compound	symmetry	functional	result
Pd5Y3	Cmcm	r2SCAN meta-GGA	unit-cell volume (32 atoms) 628.5 Å³; volume per atom 19.64 Å³
HfS2Se2Sn	P2/m	r2SCAN+rVV10	unit-cell volume (6 atoms) 146.5 Å³
BeCd2S2Se	Imm2	vdW-DF2	unit-cell volume (12 atoms) 291.8 Å³
NaAlSnTe2Se2	C2	DFT (PBEsol)	unit-cell volume 449.4 Å³; number of formula units Z 2
Hg2S3SeSi	P1	PET-OMAD-S (machine-learned potential)	unit-cell volume 162.4 Å³; number of atoms in the cell 7
Ir4MnTa3	Cmmm	PET-OMat-S (machine-learned potential)	unit-cell volume (16 atoms) 246.7 Å³
Ca2Rh3Si	R-3m	r2SCAN meta-GGA	unit-cell volume (hexagonal axes, Z = 3) 307.4 Å³; volume per atom 17.08 Å³
Ag2Te2Se	C2/m	optB88-vdW	unit-cell volume 276.6 Å³; number of atoms in the cell 10
CsAcO2	P63/mmc	DFT (PBEsol)	unit-cell volume (8 atoms) 177.2 Å³; volume per atom 22.15 Å³
Al2Cu2Se5Zn	Cm	MACE-MPA-0 (machine-learned potential)	unit-cell volume (Z = 2) 451.0 Å³
AlBP2	Pmm2	rev-vdW-DF2	unit-cell volume (8 atoms) 153.0 Å³; volume per atom 19.12 Å³
NO6PRb2	Pm	DFT (PBEsol)	unit-cell volume 193.4 Å³; number of atoms in the cell 10